DFT results

We ran vdW-DF2 on NaNO2 (sodium nitrite) (Imm2, No. 44) and found that its conventional cell volume (8 atoms) is 108.3 Å³. When Sr2AsBr (R-3m, No. 166) is calculated with DFT-PBEsol, the conventional cell volume (hexagonal axes, Z = 3) is 383.1 Å³. We ran AM05 on defect chalcopyrite ZnGa2S4 (I-4) and found that its conventional cell volume (Z = 2) is 291.2 Å³. We ran rVV10 on Hf2S3Se (P21/m, No. 11) and found that its conventional cell volume is 282.8 Å³ and its number of formula units Z is 2. When BiSbP2S2 (P1, No. 1) is calculated with HSE06+D3, the conventional cell volume is 163.7 Å³ and the number of formula units Z is 1. When Si5Ge11 (P3m1) is calculated with DFT-PBEsol, the conventional cell volume is 348.3 Å³ and the number of formula units Z is 1. We ran DFT-PBEsol on GaY3N4 (Pm-3m, No. 221) and found that its conventional cell volume (Z = 1) is 107.9 Å³. When AlIn4Fe6MnO18 (Pnnm, No. 58) is calculated with r²SCAN+U+rVV10, the conventional cell volume is 672.6 Å³ and the number of formula units Z is 2. We ran DFT-r2SCAN on AlGa2AsSe3 (Cm, No. 8) and found that its conventional cell volume is 343.5 Å³ and its number of atoms in the cell is 14. We ran DFT-r2SCAN on AuY4S2 (Cmcm, No. 63) and found that its conventional cell volume (28 atoms) is 677.6 Å³. When GaInZn (P4/nmm, No. 129) is calculated with DFT-r2SCAN, the conventional cell volume (Z = 2) is 117.9 Å³. We ran DFT-PBEsol on Ti3Cu2Al4 (C2/m) and found that its conventional cell volume (Z = 2) is 266.7 Å³. We ran MACE-MPA-0 (machine-learned potential) on RuAg (R-3m) and found that its conventional cell volume (hexagonal axes) is 93.66 Å³ and its number of formula units Z is 3. We ran BEEF-vdW on C10H6Cl2N4 (P-1, No. 2) and found that its conventional cell volume is 565.4 Å³ and its number of atoms in the cell is 44. We ran DFT-PBEsol on AlIn2Ni2 (P-3m1, No. 164) and found that its conventional cell volume (Z = 1) is 79.65 Å³. When WNbB2 (I41md, No. 109) is calculated with DFT-r2SCAN, the conventional cell volume (Z = 4) is 173.1 Å³ and the volume per atom is 10.82 Å³.